Simulation summary

rock-salt magnesium sulphide, gap: own, wavelength: 633, height: 127 by MPB, on r2SCAN+rVV10 → minimum pitch between two waveguides at 633 nm 825 nm